DFT results

compound; space group; functional; result
V2W; P-3m1; r²SCAN; unit-cell volume (3 atoms) 42.42 Å³
tetragonal praseodymium oxyiodide; P4/nmm; GGA-PBE; unit-cell volume (Z = 2) 167.1 Å³
monoclinic Nb₄AlLaSr₃SiO₁₄; P2₁; r²SCAN; unit-cell volume (Z = 2) 644.6 Å³
rhombohedral AlPbBa₂; R3m; GGA-PBEsol; "unit-cell volume (hexagonal axes) 514.3 Å³; number of atoms in the cell 12; volume per atom 42.86 Å³"
RbNaSe; F-43m; r²SCAN; "unit-cell volume (Z = 4) 430.1 Å³; volume per atom 35.84 Å³"
tetragonal CuLaSr₂; P4mm; PET-OMat-S (machine-learned potential); "unit-cell volume 148.1 Å³; number of atoms in the cell 4"
rhombohedral B₅N₂PAs₂; R3m; HSEsol; unit-cell volume (hexagonal axes, 30 atoms) 296.8 Å³
orthorhombic Mn₆Cr₅V; Cmmm; r²SCAN; "unit-cell volume (Z = 2) 336.2 Å³; volume per atom 14.01 Å³"